formula & symmetry & case & functional & remark & result \\
\hline
HfTi$_{2}$C$_{2}$(10$\bar{1}$1) surface & R$\bar{3}$m & a half-occupied layer of Hf termination above Ti & DFT-r2SCAN & - & E$_{surf}$ 3.21 J/m² \\
Ta5VIr2 & P-4m2 & - & DFT-r2SCAN & - & formation energy from the elements -0.52 eV atom⁻¹ \\
KI2Br6 & C2/c & - & r2SCAN+rVV10 & - & K-site V$_{zz}$ -0.70 ×10²¹ V/m²; electric field gradient asymmetry η at the potassium nucleus 0.42; K NQCC (absolute value) 1.02 MHz; K NQR frequency ν$_{NQR}$ (highest line) 0.522 MHz; I-site V$_{zz}$ 123 ×10²¹ V/m²; electric field gradient asymmetry η at the iodine nucleus 0.98 \\
Cs$_{3}$CaCd$_{2}$F$_{9}$ & P$\bar{3}$m1 & - & DFT-r2SCAN & - & Bader partial charge averaged over Cs sites 0.91 e; Bader partial charge averaged over Ca sites 1.67 e; Bader partial charge averaged over Cd sites 1.49 e; Bader partial charge averaged over F sites -0.82 e \\
YNi$_{4}$In$_{8}$ & I4/mmm & - & DFT-r2SCAN & - & mean atoms-in-molecules (AIM) basin volume for Y 17.0 Å^3; mean atoms-in-molecules (AIM) basin volume for Ni 15.0 Å^3; mean atoms-in-molecules (AIM) basin volume for In 20.4 Å^3 \\
La$_{2}$Y$_{3}$Pt$_{2}$ & C2/m & - & DFT-r2SCAN & - & DOS at the Fermi level (SOC included) 0.89 per eV per atom; SOC-corrected cohesive energy 5.13 eV atom⁻¹ \\
CaNp$_{2}$Cl$_{8}$ & C2/m & - & DFT-HSE06 & - & theoretical E$_{g}$ (monolayer) 3.58 eV \\
ZrNiIrZn & I$\bar{4}$m2 & - & DFT-r2SCAN & - & abs. cross section per particle volume (small sphere in water, 400–700 nm) 13 μm²/μm³; abs. cross section per particle volume (small sphere in water, 700–1350 nm) 4.6 μm²/μm³ \\
monoclinic aluminium niobate & C2/m & under +4.5% shear between [100] and [010] & HSE06+BSE & - & E$_{B}$ of the lowest-lying direct exciton 1.093 eV; optical gap (lowest bright exciton) 4.510 eV; index of refraction n at a wavelength of 589 nm accounting for electron-hole attraction 2.077 \\
Sn$_{2}$Ge$_{2}$S$_{2}$TeSe & Pm & - & DFT (LDA) & - & lowest zone-center optical phonon frequency (negative if imaginary) 28.43 cm⁻¹ \\
Na3Tm2InSe6 & C2/m & Se vacancy, site 8j at 0.24 0.34 0.73 & r2SCAN+rVV10 with HSE06 band edges & further charges may be stable & no-phonon line energy for hole trapping by the defect in charge state 0 1.11 eV; classical activation barrier to radiationless hole capture at a centre of charge 0 0.00 eV \\
CsAgHgSe$_{2}$ & Cmme & - & r2SCAN+rVV10 & - & Bader partial charge averaged over Cs sites 0.81 e; Bader partial charge averaged over Ag sites 0.20 e; Bader partial charge averaged over Hg sites 0.37 e; Bader partial charge averaged over Se sites -0.69 e \\
Li$_{4}$CrNbTe$_{2}$O$_{12}$ & P1 & - & DFT-r2SCAN & - & modulus of the Cr atomic spin moment with SO coupling 2.38 Bohr magnetons; net spin moment with SOC 3.00 μB per formula unit \\
Y$_{3}$Pd$_{7}$Ag$_{2}$ & R$\bar{3}$m & - & DFT-r2SCAN & - & intraband plasma frequency 3.06 eV; Fermi-surface rms average of v$_{F}$ 4.06 ×10⁵ m/s; electrical resistivity times electron MFP 23.1 ×10⁻¹⁶ Ω m²; lowest plasma frequency ω$_{p}$ 2.89 eV; Drude plasma energy (maximum over directions) 3.37 eV; best-axis ρλ 18.9 ×10⁻¹⁶ Ω m² \\
SrGeOsO$_{6}$ & C2 & - & DFT-r2SCAN & - & formation energy from the elements -1.88 eV atom⁻¹ \\
phosphorene monolayer in contact with Ti(11$\bar{2}$0) & - & - & r2SCAN+rVV10 & the sheet didn't stay whole & ideal work of separation (unrelaxed) 8.467 J/m²; interfacial spacing 1.326 Å; WF of the contact 3.252 eV; vacuum level shift on adding the 2D layer 1.849 eV \\
Bi$_{2}$MgSe$_{4}$ & R$\bar{3}$m & - & r2SCAN+rVV10 & - & calculated density 6.74 g/cm3; E$_{hull}$ (compound itself excluded from the hull) 12 meV per atom; energy of cohesion 3.25 eV atom⁻¹ \\
Ti$_{6}$CrRh$_{5}$ & Cmmm & - & DFT-r2SCAN & - & mean atoms-in-molecules (AIM) basin volume for Ti 9.7 Å^3; mean atoms-in-molecules (AIM) basin volume for Cr 15.1 Å^3; mean atoms-in-molecules (AIM) basin volume for Rh 20.2 Å^3 \\
chalcopyrite CuBSe$_{2}$ & I$\bar{4}$2d & biaxially strained by -4.5% in the (100) plane, cell otherwise fixed & DFT-r2SCAN & - & lowest zone-center optical phonon frequency (negative if imaginary) 65.28 cm⁻¹ \\
Mn16SiC4 & C2/m & - & DFT-r2SCAN & - & B$_{0}$ 109 GPa \\
(HCl)(Cl$_{2}$) & P$\bar{1}$ & - & r2SCAN+rVV10 & - & electron effective mass for density of states calculations 4.1 m_0; effective density of states at the conduction band edge at 300 K 2.1e+20 cm⁻³; energy difference between the first and second conduction bands 0.01 eV; hole eff. mass 3.2 m_0; effective hole mass for density of states calculations 7.9 m_0; N$_{v}$ at 300 K 5.5e+20 cm⁻³ \\
R-3m Bi(0001) on I4/mmm Pt2Si(112) & - & - & r2SCAN+rVV10 & - & interface separation energy 1.16 J/m²; shortest nearest-neighbor distance across the interface 2.74 Å; work function of Bi minus that of Pt$_{2}$Si -1.12 eV \\
Cs$_{4}$CaF$_{5}$ & I4/m & - & DFT-r2SCAN & - & mean atoms-in-molecules (AIM) basin volume for Cs 43.8 Å^3; mean atoms-in-molecules (AIM) basin volume for Ca 11.4 Å^3; mean atoms-in-molecules (AIM) basin volume for F 17.6 Å^3 \\
Ba$_{7}$Al$_{13}$(10$\bar{1}$1) surface & P$\bar{3}$m1 & Ba termination above Ba and Al & DFT-r2SCAN & - & vacuum work function 1.86 eV \\
DyErGeCl$_{2}$ & P3m1 & - & r2SCAN+rVV10 & 4f levels left out & exfoliation energy per unit area 13.8 meV/Å^2; exfoliation energy E$_{exf}$ 39 meV per atom; vacuum level shift ΔE$_{vac}$ across the layer 0.06 eV; monolayer thickness t (top to bottom atomic plane) 6.30 Å \\
BeHg$_{3}$S$_{2}$Se$_{2}$ & Fmm2 & - & DFT-PBEsol & - & atomic volume 23.5 Å³/atom \\
film of hexagonal WN(10$\bar{1}$0) on cubic BeSe(110) & - & - & r2SCAN+rVV10 & this method failed a lab check: work of separation & interface separation energy 0.328 J/m² \\
TiN (titanium mononitride) & - & - & DFT-r2SCAN & - & density of states within about 0.2 eV of the Fermi energy 0.407 states/eV per atom; average Fermi velocity 7.309 10⁵ m/s \\
weberite-type Gd$_{3}$NbO$_{7}$ & C222$_{1}$ & under 15 GPa pressure & DFT-PBEsol & - & magnetization M 1.91 μ_B/atom \\
film of orthorhombic BaCO$_{3}$(100) on cubic InSb(111)A & - & - & r2SCAN+rVV10 & - & interface separation energy 0.46 J/m²; shortest nearest-neighbor distance across the interface 2.29 Å \\
ZrRh6Ga5 & Cmmm & - & DFT-r2SCAN & - & Im ε$_{inter}$ at ħω = 3 eV 17; Im ε$_{inter}$ at ħω = 5 eV 9.6 \\
Bi$_{3}$SbSe$_{6}$ & P2$_{1}$/m & - & r2SCAN+rVV10 & - & exfoliation energy per unit area 45.0 meV/Å^2; exfoliation energy E$_{exf}$ 113 meV per atom; interlayer binding energy without relaxation of the isolated layer 61.5 meV/Å^2 \\